compound; space group; functional; result
Li2V2O5(SO4); No. 9; r²SCAN+U; "unit cell volume (Z = 4) 730.2 Å³; volume per atom 13.04 Å³"
KInSb4; No. 62; r2SCAN; "unit cell volume 862.6 Å³; number of atoms in the cell 24"
defect chalcopyrite CdAl2Te4; -; CHGNet 0.3.0 (machine-learned potential); "unit cell volume (Z = 2) 482.3 Å³; volume per atom 34.45 Å³"
iron tetraboride; No. 194; PBEsol; unit cell volume (10 atoms) 70.14 Å³